{"formula": "B2 ZnEr", "xc": "DFT (PBE)", "cell volume V (Z = 1) [Å³]": 45.99, "volume per atom [Å³]": 22.99}
{"formula": "YInS3", "sg": "Cm", "xc": "PET-MAD-S 1.6+D3(BJ) (machine-learned potential)", "volume of the unit cell (10 atoms) [Å³]": 255.3}
{"formula": "Mg3Y6Al2In", "sg": "Immm", "xc": "r2SCAN meta-GGA", "unit cell volume (Z = 2) [Å³]": 612.2}
{"formula": "BaIn2Ga2", "sg": "I4/mmm", "xc": "DFT (PBEsol)", "conventional cell volume [Å³]": 251.4, "number of formula units Z": 2, "volume per atom [Å³]": 25.14}
{"formula": "Sr2Zn4Ga3Ge", "sg": "P-4m2", "xc": "r2SCAN meta-GGA", "cell volume V (Z = 1) [Å³]": 202.1}
{"formula": "Na2AgBi", "sg": "Cmcm", "xc": "r2SCAN meta-GGA", "volume of the unit cell [Å³]": 438.3, "number of atoms in the cell": 16}
{"formula": "Au5Cd", "sg": "P-62m", "xc": "DFT (PBEsol)", "unit cell volume [Å³]": 105.1, "number of formula units Z": 1}
{"formula": "LaIrH6", "sg": "R-3m", "xc": "PET-OMat-S (machine-learned potential)", "unit cell volume (hexagonal axes) [Å³]": 226.0, "number of atoms in the cell": 24, "volume per atom [Å³]": 9.418}
{"formula": "Nd5Mn2Rh3", "sg": "I213", "xc": "DFT (PBE)", "unit cell volume (40 atoms) [Å³]": 964.8}
{"formula": "Ba2Si3", "sg": "Cmcm", "xc": "r2SCAN meta-GGA", "volume of the unit cell [Å³]": 550.0, "number of formula units Z": 4}
{"formula": "Hf2TiIn", "sg": "I4/mmm", "xc": "r2SCAN meta-GGA", "unit cell volume [Å³]": 164.7, "number of formula units Z": 2}
{"formula": "huntite-type GdFe3(BO3)4", "xc": "HSE06+D3", "unit cell volume (hexagonal axes, Z = 3) [Å³]": 592.2}